TlCsF<sub>3</sub> in I4/m, No. 87 | r2SCAN+rVV10 | total magnetic moment per atom 0.00 Bohr magnetons per atom
FeTaP in P-62m, No. 189 | r2SCAN meta-GGA | total magnetic moment per atom 0.00 Bohr magnetons per atom
NbAgSr<sub>2</sub>O<sub>6</sub> in P2<sub>1</sub>/c, No. 14 | r2SCAN meta-GGA | total magnetic moment per atom 0.00 Bohr magnetons per atom
Sc2PtAu in P4/mmm | DFT (PBEsol) | total magnetic moment per atom 0.00 Bohr magnetons per atom
ordered K<sub>1.5</sub>Li<sub>0.5</sub>SO<sub>4</sub> in P-3m1, No. 164 | r2SCAN meta-GGA | total magnetic moment per atom 0.00 Bohr magnetons per atom
PbPtCa<sub>6</sub>N<sub>2</sub> in Fm-3m, No. 225 | r2SCAN meta-GGA | total magnetic moment per atom 0.00 Bohr magnetons per atom
Hf<sub>7</sub>O<sub>8</sub>N<sub>4</sub> in P-1, No. 2 | r2SCAN+rVV10 | total magnetic moment per atom 0.00 Bohr magnetons per atom
BeIBr in Cmmm, No. 65 | rev-vdW-DF2 | total magnetic moment per atom 0.00 Bohr magnetons per atom
Cs4UO5 in I4/m | DFT (PBEsol) | total magnetic moment per atom 0.00 Bohr magnetons per atom
CuVO3 in C2/m | r2SCAN+U | total magnetic moment per atom 0.00 Bohr magnetons per atom
Hf<sub>2</sub>BCl<sub>2</sub> in R-3m, No. 166 | r2SCAN+rVV10 | total magnetic moment per atom 0.00 Bohr magnetons per atom
BaTlAsP6 in P21/m | r2SCAN meta-GGA | total magnetic moment per atom 0.00 Bohr magnetons per atom